DFT results

When LaTaNbRu2 [I-4m2] is calculated with DFT-r2SCAN, the free-carrier plasma frequency is 3.60 eV, the square root of the mean-square Fermi velocity is 3.81 ×10⁵ m/s, the ρλ is 15.3 ×10⁻¹⁶ Ω m², the ħω_p,min is 3.03 eV, the highest plasma frequency ω_p in any direction is 3.85 eV and the electrical resistivity times electron mean free path (ρ·λ) for transport along the best axis is 13.8 ×10⁻¹⁶ Ω m². When NaAsCO [#148] is calculated with DFT-PBEsol, the hole effective mass (harmonic mean over directions) is 3.091 m_0, the G_VRH is 8.35 GPa, the Hill Young's modulus E_H is 22.89 GPa, the C11 is 33.41 GPa and the C12 is 19.54 GPa.